First-principles data

We ran r2SCAN on the La-Pt-Al compound La3Pt4Al2 (C2/m) and found that its elastic constant (C44) is 8.1 GPa, its elastic constant (C55) is 30.6 GPa, its elastic constant (C66) is 27.9 GPa, its elastic constant (C15) is -0.5 GPa, its elastic constant (C25) is -2.2 GPa and its elastic constant (C35) is 2.9 GPa. When Cu2 Hg1 S1 Sn1 Te3 (Cm) is calculated with r²SCAN+rVV10, the elastic constant (C46) is -0.6 GPa. When Br2 Ge3 La3 (C2/m) is calculated with r²SCAN+rVV10, the elastic constant (C44) is 49.6 GPa, the elastic constant (C55) is 33.1 GPa, the elastic constant (C66) is 31.5 GPa, the elastic constant (C15) is 7.0 GPa, the elastic constant (C25) is 2.2 GPa and the elastic constant (C35) is -5.7 GPa. When Mg4In3Ga2 (C2/m) is calculated with r2SCAN, the elastic constant (C11) is 86.0 GPa, the elastic constant (C12) is 29.6 GPa, the elastic constant (C13) is 41.3 GPa, the elastic constant (C22) is 95.2 GPa, the elastic constant (C23) is 30.9 GPa and the elastic constant (C33) is 68.2 GPa. When Cr2F5 (chromium fluoride) (C2/c) is calculated with r²SCAN+U, the elastic constant (C11) is 77.4 GPa, the elastic constant (C12) is -8.3 GPa, the elastic constant (C13) is 52.6 GPa, the elastic constant (C22) is 151 GPa, the elastic constant (C23) is -18.5 GPa and the elastic constant (C33) is 186 GPa. When epsilon-AuSn2 is calculated with r2SCAN, the elastic constant (C11) is 129 GPa, the elastic constant (C12) is 56.6 GPa, the elastic constant (C13) is 45.4 GPa, the elastic constant (C22) is 129 GPa, the elastic constant (C23) is 42.9 GPa and the elastic constant (C33) is 76.8 GPa. When the Mg-Fe-Co compound Mg2FeCo3 (R-3m) is calculated with r2SCAN, the elastic constant (C11) is 219 GPa, the elastic constant (C12) is 78.1 GPa, the elastic constant (C13) is 65.3 GPa, the elastic constant (C33) is 226 GPa, the elastic constant (C44) is 58.2 GPa and the elastic constant (C14) is 9.0 GPa. When Sr2SnGe2 (strontium tin germanide) (P4/mbm) is calculated with r2SCAN, the elastic constant (C11) is 63.0 GPa, the elastic constant (C12) is 35.2 GPa, the elastic constant (C13) is 24.4 GPa, the elastic constant (C33) is 99.2 GPa, the elastic constant (C44) is 36.5 GPa and the elastic constant (C66) is 26.8 GPa. We ran r²SCAN+rVV10 on the Ba-Ag-Bi compound Ba2AgBi3 (Pmm2) and found that its elastic constant (C11) is 42.2 GPa, its elastic constant (C12) is 18.6 GPa, its elastic constant (C13) is 16.7 GPa, its elastic constant (C22) is 69.6 GPa, its elastic constant (C23) is 45.6 GPa and its elastic constant (C33) is 70.9 GPa. When Sc5CoCu4 (P4/mmm) is calculated with r2SCAN, the elastic constant (C11) is 148 GPa, the elastic constant (C12) is 68.7 GPa, the elastic constant (C13) is 70.3 GPa, the elastic constant (C33) is 150 GPa, the elastic constant (C44) is 51.4 GPa and the elastic constant (C66) is 51.6 GPa. When Hf2TaSe6 (hafnium tantalum selenide) (C2/m) is calculated with r²SCAN+rVV10, the elastic constant (C11) is 44.4 GPa, the elastic constant (C12) is 17.4 GPa, the elastic constant (C13) is 39.7 GPa, the elastic constant (C22) is 131 GPa, the elastic constant (C23) is 17.9 GPa and the elastic constant (C33) is 64.7 GPa. When the Ti-Cu-Zn compound TiCu3Zn4 (P4/mmm) is calculated with r2SCAN, the elastic constant (C11) is 197 GPa, the elastic constant (C12) is 61.3 GPa, the elastic constant (C13) is 112 GPa, the elastic constant (C33) is 142 GPa, the elastic constant (C44) is 93.9 GPa and the elastic constant (C66) is 41.3 GPa. We ran r2SCAN on ScHf2TaC4 (scandium hafnium tantalum carbide) (P2/m) and found that its elastic constant (C11) is 508 GPa, its elastic constant (C12) is 117 GPa, its elastic constant (C13) is 123 GPa, its elastic constant (C22) is 501 GPa, its elastic constant (C23) is 123 GPa and its elastic constant (C33) is 491 GPa. When Sr3ZnSn3 (C2/m) is calculated with r2SCAN, the elastic constant (C44) is 32.2 GPa, the elastic constant (C55) is 26.5 GPa, the elastic constant (C66) is 21.9 GPa, the elastic constant (C15) is 0.8 GPa, the elastic constant (C25) is 1.6 GPa and the elastic constant (C35) is -1.2 GPa. When MgAl(HPO4)(PO4)·2H2O (P2_1) is calculated with r2SCAN, the elastic constant (C44) is 36.7 GPa, the elastic constant (C55) is 31.3 GPa, the elastic constant (C66) is 33.2 GPa, the elastic constant (C15) is -9.2 GPa, the elastic constant (C25) is -2.4 GPa and the elastic constant (C35) is -12.0 GPa. When RuGe (ruthenium germanide) (Pnma) is calculated with r2SCAN, the elastic constant (C44) is 81.9 GPa, the elastic constant (C55) is 90.1 GPa and the elastic constant (C66) is 121 GPa. We ran r²SCAN+U on Br1 Cr2 O4 P1 (P2_1/c) and found that its elastic constant (C46) is -5.5 GPa. When the Sc-Ir-Zn compound Sc8IrZn2 (C2/m) is calculated with r2SCAN, the elastic constant (C46) is 0.8 GPa. When Bi14Mo5O36 (bismuth molybdenum oxide) (C2) is calculated with r2SCAN, the elastic constant (C11) is 132 GPa, the elastic constant (C12) is 38.1 GPa, the elastic constant (C13) is 56.4 GPa, the elastic constant (C22) is 121 GPa, the elastic constant (C23) is 54.0 GPa and the elastic constant (C33) is 117 GPa. When B7 Fe3 O14 (Cc) is calculated with r²SCAN+U, the elastic constant (C46) is -9.6 GPa. When Cd1 Cu2 Ge1 S3 Se1 (Cm) is calculated with r2SCAN, the elastic constant (C46) is -0.2 GPa. When Ba3SrRu2O9 (barium strontium ruthenium oxide) (P-3m1) is calculated with r2SCAN, the elastic constant (C11) is 213 GPa, the elastic constant (C12) is 76.7 GPa, the elastic constant (C13) is 76.0 GPa, the elastic constant (C33) is 122 GPa, the elastic constant (C44) is 77.3 GPa and the elastic constant (C14) is -14.0 GPa. We ran r²SCAN+rVV10 on Cs2SnSe3 (cesium tin selenide) (C2/m) and found that its elastic constant (C44) is 1.4 GPa, its elastic constant (C55) is 8.5 GPa, its elastic constant (C66) is 1.7 GPa, its elastic constant (C15) is 5.0 GPa, its elastic constant (C25) is 0.2 GPa and its elastic constant (C35) is -1.8 GPa. We ran r2SCAN on Sr2Zn4InSi3 (strontium zinc indium silicide) (P-4m2) and found that its elastic constant (C11) is 112 GPa, its elastic constant (C12) is 43.4 GPa, its elastic constant (C13) is 36.8 GPa, its elastic constant (C33) is 139 GPa, its elastic constant (C44) is 35.6 GPa and its elastic constant (C66) is 42.8 GPa.